monoclinic LaTaO4 by r²SCAN → volume of the conventional unit cell 327.8 Å³, number of formula units Z 4, volume per atom 13.66 Å³
hexagonal Ti5Si3O (No. 193) by r²SCAN → volume of the conventional unit cell (Z = 2) 243.4 Å³